According to r²SCAN+rVV10 with HSE06 band edges, a Hg antisite on the Cd site (Hg_Cd) in ordered Hg0.25Cd0.75Cl2 [R-3m, rhombohedral] (atomic chemical potentials pinned by the products of host decomposition) (remark: further charges may be stable) has a formation energy (E_F = E_g/2) of 0.09 eV. According to r²SCAN+U shifted to the HSE06 gap, Pd3NiK2F12 [P1, triclinic] has a n (λ = 589 nm, E at 35° to c) of 1.69, a n (λ = 589 nm, E at 34° to b) of 1.78 and a n (λ = 589 nm, E at 56° to b) of 2.35. According to MN15, SnCdMgSe2S [Cm, monoclinic] has a calculated energy gap of 2.3 eV. According to HSE06, ScMn2Tl3Te6 [C2/m, monoclinic] has a calculated energy gap of 0.0 eV. At the r2SCAN level, ErTaO4 [C2/c] (remark: without LO-TO splitting) shows a highest phonon wavenumber at q = 0 (without LO–TO splitting) of 825 1/cm. According to MACE-MPA-0 (machine-learned potential), AlMn3Cr2 [P4/mmm, tetragonal] (+1.5% (001) biaxial strain) has an average volume per atom of 12 A^3/atom. At the HSE06 level, the H-vacancy pair (H_i–V_O) in InGaZnO4 (IGZO) [P2/m, monoclinic] (atomically ordered alloy) shows a metastable (+/2+) charge transition level above the VBM of 1.12 eV and a metastable (+/2+) charge transition level below the CBM of 1.87 eV. According to r2SCAN, YGa2 on Ge(001) has a specific interfacial energy of 0.32 J/m². At the LDA+U level, ordered CoPSe0.5S0.5 [P21, monoclinic] (remark: doubtful) shows a m_e* of 2.03 mₑ. According to r2SCAN, HfCoRuGa [F-43m] has a second-order elastic constant C11 of 342 GPa, a second-order elastic constant C12 of 139 GPa and a second-order elastic constant C44 of 108 GPa. According to r2SCAN, PdFe2Mn (1 0 2) [Immm, orthorhombic] has a specific surface energy of 2.0 J/m². According to r2SCAN, Bi2SnIn2Au7 [C2/m, monoclinic] has an imaginary part of the interband dielectric function at 0.5 eV of 108, an imaginary part of the interband dielectric function at 0.75 eV of 70, an imaginary part of the interband dielectric function at 1 eV of 42, an imaginary part of the interband dielectric function at 1.25 eV of 34, an imaginary part of the interband dielectric function at 1.5 eV of 31 and an imaginary part of the interband dielectric function at 2 eV of 18. According to PET-OMat-S (machine-learned potential), HgSn2PbTe4 [Imma, orthorhombic] (Imma configuration, 62% heteroatomic pairs) has an average volume per atom of 33 A^3/atom. At the r²SCAN+rVV10 level, a-(Ga2O3)0.835(MgO)0.165 (remark: a learned potential made the glass) shows a material density of 5.04 g cm⁻³. According to HSE06, the (010) surface of Y2IrNi [Amm2] (11.6 Å film) has a density of electronic states g(E) within roughly 0.2 eV on either side of the Fermi level of 0.505 states/eV per atom. At the HSE06 level, CdGeN2 (cadmium germanium nitride) [I-42d, tetragonal] shows a calculated E_g (direct) of 2.02 eV. According to r2SCAN, SnHfSr3BaO7S (1 0 0) [C2/m, monoclinic] has a specific surface energy of 1.1 J/m². According to PET-OMAD-S (machine-learned potential), GaB4As4Sb [I-4, tetragonal] has a bulk modulus B of 111 GPa. According to r²SCAN+rVV10, Cs2CuCmCl6 [Fm-3m, cubic] has an absolute local spin moment on curium including SOC of 6.46 μB. At the r2SCAN level, ordered Ba0.5Ca0.5Ag [P4/mmm, tetragonal] shows a (ρλ)_max (worst transport axis) of 15.5 ×10⁻¹⁶ Ω m². At the WC level, Al3As2Sb [P3m1, trigonal] shows a calculated energy gap of 0.6 eV. At the r²SCAN+rVV10 with HSE06 band edges level, Nd on Te's site in β-TeO2 [Pbca] (in the growth that favours it most) (remark: further charges may be stable) shows a formation energy (E_F = E_g/2) of 1.41 eV. At the r²SCAN+rVV10 level, SnScTe [P4/nmm, tetragonal] shows a g(E_F) of 0.47 per eV per atom. According to r2SCAN, AgSn [Cmcm] has an average volume per atom of 22 A^3/atom. According to PET-OMat-S (machine-learned potential), Al2NP [P3m1, trigonal] (+1.6% (11-20) biaxial strain) (remark: without LO-TO splitting) has a highest phonon wavenumber at q = 0 (without LO–TO splitting) of 611 1/cm. At the B3LYP level, ThSi2-type barium digermanide [I41/amd, tetragonal] shows a calculated energy gap of 0.0 eV. In the lab, BaGe2 (orthorhombic, Pnma) shows a band gap of 1.0 eV. According to r2SCAN, PdGeTe [Pca21, orthorhombic] has a wavelength of the reflectance dip of 480 nm and a reflectance at the dip of 55 %. At the r²SCAN+U level, MnMg3O4 [Cmmm, orthorhombic] shows an average volume per atom of 10 A^3/atom. According to SevenNet-l3i5 (machine-learned potential), Al2PtCo [R3, rhombohedral] has a modulus of rigidity (Hill average) of 57.89 GPa, a VRH Young's modulus of 156.3 GPa, a highest phonon frequency at q = 0 for the cell used in the calculation of 372.5 1/cm, a total energy with respect to the P21-ordered phase of 8.880 meV per atom, a Poisson's ratio (Voigt–Reuss–Hill average) of 0.350 and a polycrystalline longitudinal sound velocity of 5.130 km/s. At the r²SCAN+rVV10 level, C20H20MnN6O10 [P-1, triclinic] shows an occupation n_3d per Mn atom of 5.2, an occupied Mn 3d band centre relative to the VBM of -2.06 eV, an occupation n_2p per C atom of 2.5, an occupied C 2p band centre relative to the VBM of -6.34 eV, an occupation n_2p per O atom of 4.6 and an occupied O 2p band centre relative to the VBM of -5.32 eV. At the r2SCAN level, MgEuGe [Pnma, orthorhombic] shows a d_NN(Mg–Ge) of 2.77 angstrom and a d_NN(Eu–Ge) of 3.17 angstrom. According to r2SCAN, IrSnAuSe3 [Cmcm, orthorhombic] has an imaginary part of the interband dielectric function at 0.5 eV of 18, an imaginary part of the interband dielectric function at 0.75 eV of 11, an imaginary part of the interband dielectric function at 1 eV of 8.9, an imaginary part of the interband dielectric function at 1.25 eV of 12, an imaginary part of the interband dielectric function at 1.5 eV of 15 and an imaginary part of the interband dielectric function at 2 eV of 17.